Calculated properties

At the DFT (r2SCAN) level, CaAu3Sn3 (space group P21/m) shows an energy above the convex hull of 75 meV atom⁻¹, a cohesive energy Ec of 3.50 eV/atom, an electronic density of states at the Fermi level N(EF) of 0.36 per eV per atom, a band-structure Sommerfeld coefficient γ_band of 6.02 mJ/(mol K²), a crystal density of 9.86 g/cm3 and an energy of formation including the spin-orbit interaction of -0.343 eV/atom.

At the DFT (r2SCAN) level, Ce3Cd2As6 (space group P-1) shows an energy above the convex hull of 16 meV atom⁻¹, a cohesive energy Ec of 3.86 eV/atom, an electronic density of states at the Fermi level N(EF) of 0.24 per eV per atom, a band-structure Sommerfeld coefficient γ_band of 6.3 mJ/(mol K²) and a crystal density of 6.83 g/cm3.